Q: What does DFT-r2SCAN give for SnAgY (P63mc, no. 186)?
A: The Drude plasma frequency is 1.80 eV, the rms band velocity at the Fermi level is 4.93 ×10⁵ m/s, the ρλ is 83.6 ×10⁻¹⁶ Ω m², the smallest principal plasma frequency is 1.23 eV, the maximum plasma frequency is 2.02 eV and the figure of merit ρλ along the optimal transport axis is 68.7 ×10⁻¹⁶ Ω m².

Q: What does DFT-r2SCAN give for Pt12NbTi3 (P4/mmm, no. 123)?
A: The Drude plasma frequency is 2.61 eV, the rms band velocity at the Fermi level is 2.69 ×10⁵ m/s, the ρλ is 23.3 ×10⁻¹⁶ Ω m², the smallest principal plasma frequency is 2.04 eV, the maximum plasma frequency is 2.85 eV and the figure of merit ρλ along the optimal transport axis is 19.5 ×10⁻¹⁶ Ω m².

Q: What does DFT-r2SCAN give for Zn2CuIr (Pmmn, no. 59)?
A: The Drude plasma frequency is 5.53 eV, the rms band velocity at the Fermi level is 7.75 ×10⁵ m/s, the ρλ is 13.0 ×10⁻¹⁶ Ω m², the smallest principal plasma frequency is 4.91 eV, the maximum plasma frequency is 5.86 eV and the figure of merit ρλ along the optimal transport axis is 11.4 ×10⁻¹⁶ Ω m².

Q: What does DFT-r2SCAN give for Ru2SrP2 (I4/mmm, no. 139)?
A: The Drude plasma frequency is 3.80 eV, the rms band velocity at the Fermi level is 5.72 ×10⁵ m/s, the ρλ is 20.4 ×10⁻¹⁶ Ω m², the smallest principal plasma frequency is 3.39 eV, the maximum plasma frequency is 3.99 eV and the figure of merit ρλ along the optimal transport axis is 18.9 ×10⁻¹⁶ Ω m².

Q: What does DFT-r2SCAN give for Zr3C2 (R-3m, no. 166)?
A: The Drude plasma frequency is 2.53 eV, the rms band velocity at the Fermi level is 3.10 ×10⁵ m/s, the ρλ is 27.2 ×10⁻¹⁶ Ω m², the smallest principal plasma frequency is 1.64 eV, the maximum plasma frequency is 2.87 eV and the figure of merit ρλ along the optimal transport axis is 22.2 ×10⁻¹⁶ Ω m².

Task: estimate the DFT-r2SCAN result for SnZn5Ti2 (Pbam, no. 55).
Answer: Drude plasma frequency 4.00 eV, rms band velocity at the Fermi level 4.79 ×10⁵ m/s, ρλ 17.1 ×10⁻¹⁶ Ω m², smallest principal plasma frequency 3.63 eV, maximum plasma frequency 4.25 eV and figure of merit ρλ along the optimal transport axis 15.4 ×10⁻¹⁶ Ω m²

Task: estimate the DFT-r2SCAN result for InZn4Ag8 (C2/m, no. 12).
Answer: Drude plasma frequency 7.52 eV, rms band velocity at the Fermi level 12.2 ×10⁵ m/s, ρλ 11.0 ×10⁻¹⁶ Ω m², smallest principal plasma frequency 7.01 eV, maximum plasma frequency 7.81 eV and figure of merit ρλ along the optimal transport axis 10.4 ×10⁻¹⁶ Ω m²

Q: What does DFT-r2SCAN give for Al5PtSc6 (Cmmm, no. 65)?
A: The Drude plasma frequency is 2.36 eV, the rms band velocity at the Fermi level is 2.76 ×10⁵ m/s, the ρλ is 27.2 ×10⁻¹⁶ Ω m², the smallest principal plasma frequency is 2.18 eV, the maximum plasma frequency is 2.59 eV and the figure of merit ρλ along the optimal transport axis is 23.5 ×10⁻¹⁶ Ω m².

Task: estimate the DFT-r2SCAN result for SmCu2Sn2 (P4/nmm).
Answer: Drude plasma frequency 4.48 eV, rms band velocity at the Fermi level 6.96 ×10⁵ m/s, ρλ 18.0 ×10⁻¹⁶ Ω m², smallest principal plasma frequency 3.76 eV, maximum plasma frequency 4.81 eV and figure of merit ρλ along the optimal transport axis 16.0 ×10⁻¹⁶ Ω m²

Task: estimate the DFT-r2SCAN result for ZnRhCoMn (F-43m, no. 216).
Answer: Drude plasma frequency 3.68 eV, rms band velocity at the Fermi level 4.34 ×10⁵ m/s and ρλ 16.8 ×10⁻¹⁶ Ω m²

Q: What does DFT-r2SCAN give for Sc4C2Se (Cmcm, no. 63)?
A: The Drude plasma frequency is 1.86 eV, the rms band velocity at the Fermi level is 2.42 ×10⁵ m/s, the ρλ is 36.5 ×10⁻¹⁶ Ω m², the smallest principal plasma frequency is 1.43 eV, the maximum plasma frequency is 2.46 eV and the figure of merit ρλ along the optimal transport axis is 21.3 ×10⁻¹⁶ Ω m².

Task: estimate the r2SCAN+rVV10 result for MoTaTe4 (Pmn21, no. 31).
Answer: Drude plasma frequency 2.26 eV, rms band velocity at the Fermi level 3.71 ×10⁵ m/s, ρλ 37.6 ×10⁻¹⁶ Ω m², smallest principal plasma frequency 1.28 eV, maximum plasma frequency 3.16 eV and figure of merit ρλ along the optimal transport axis 21.1 ×10⁻¹⁶ Ω m²